Computed values

CaSiH6 (C2/c, monoclinic) | PBE | unit cell volume (32 atoms): 278.4 Å³
TlAsO2 (Pbcm, orthorhombic) | r2SCAN | volume of the unit cell: 301.9 Å³ | number of formula units Z: 4 | volume per atom: 18.87 Å³
Al2Se3 (Cc, monoclinic) | PBE0 | conventional cell volume: 507.8 Å³ | number of formula units Z: 4
BaLa9As8SeS (Cm, monoclinic) | r2SCAN+rVV10 | volume of the conventional unit cell: 1183 Å³ | number of formula units Z: 2 | volume per atom: 29.57 Å³
RbTlCuBr4 (P21, monoclinic) | r2SCAN+U+rVV10 | unit-cell volume: 438.8 Å³ | number of formula units Z: 2
GaPN2O (Cm, monoclinic) | SevenNet-0 (machine-learned potential) | volume of the unit cell: 245.6 Å³ | number of formula units Z: 4 | volume per atom: 12.28 Å³
cubic YOF (F-43m, cubic) | r2SCAN | unit cell volume (Z = 4): 155.9 Å³
HfMoP2 (Imm2) | PET-MAD-S 1.6 (machine-learned potential) | cell volume (Z = 2): 128.0 Å³